DFT results

We ran r2SCAN+rVV10 on Nb$_{4}$NiSe$_{8}$ [P6$_{3}$/mmc, no. 194] and found that its net moment per formula unit is 1.70 μB.